Computed values

According to r2SCAN, triclinic AgNbLa2 (P-1) (remark: the magnetic order is undecided) has a M_tot of 1.13 μB per formula unit.
According to PBE, rhombohedral LaCsS2 (R-3m) has a M_tot of 0.00 μB per formula unit.
According to r2SCAN, tetragonal Rh2CrS4 (P4_122) has a M_tot of 0.00 μB per formula unit.
At the HSE06 level, orthorhombic Ni3BaO4 (Cmmm) (remark: another spin order may be lower) shows a M_tot of 2.0 μB per formula unit.
According to LDA, CoAg7 (Fmmm) has a M_tot of 0.00 μB per formula unit.
According to HSE06, KY2FeO6 (R-3) (remark: another spin order may be lower) has a M_tot of 3.0 μB per formula unit.
According to r2SCAN, cubic BiPdMgLi (F-43m) has a M_tot of 0.00 μB per formula unit.
At the r2SCAN level, orthorhombic NiAl3Co4 (Immm) (remark: another spin order may be lower) shows a M_tot of 5.86 μB per formula unit.
At the r2SCAN level, tetragonal Sc2BC2 (I4/mmm) shows a M_tot of 0.00 μB per formula unit.
According to r2SCAN, MgAlH5 (C2221) has a M_tot of 0.00 μB per formula unit.
According to r2SCAN, orthorhombic Ta3Ba2RbO10 (Amm2) has a M_tot of 0.00 μB per formula unit.
According to r2SCAN+U, orthorhombic FeMgSiO4 (Imma) has a M_tot of 0.00 μB per formula unit.
According to r2SCAN+rVV10, rhombohedral Zr2Cs3Cl9 (R-3c) has a M_tot of 0.00 μB per formula unit.
According to r2SCAN, monoclinic MgBaS4 (P2_1/c) has a M_tot of 0.00 μB per formula unit.
According to r2SCAN, tetragonal FeMnTa4B4 (P4/mnc) has a M_tot of 0.00 μB per formula unit.
At the r2SCAN+rVV10 level, tetragonal PbGe3 (P-4m2) shows a M_tot of 0.00 μB per formula unit.
According to PBE, rhombohedral Fe3Co3LiSi4 (R3m) (remark: another spin order may be lower) has a M_tot of 5.66 μB per formula unit.
According to PBE, MnP (Pnma) (remark: other calculations of this phase find no net moment) has a M_tot of 1.37 μB per formula unit.
According to r2SCAN, monoclinic GaInAg2O4 (P2/m) has a M_tot of 0.00 μB per formula unit.
According to PBEsol, hexagonal Ni3O (P6_322) (remark: another spin order may be lower) has a M_tot of 0.91 μB per formula unit.
According to PBEsol, rhombohedral CoRuZr2 (R-3m) (remark: not the ground state) has a M_tot of 0.00 μB per formula unit.
According to r2SCAN, hexagonal MoVTi2C4 (P6_3/mmc) has a M_tot of 0.00 μB per formula unit.
According to r2SCAN, orthorhombic ThCuKTeS2 (Cmcm) has a M_tot of 0.00 μB per formula unit.
At the PBE level, Sc3V2Ni15 (R-3m) shows a M_tot of 0.00 μB per formula unit.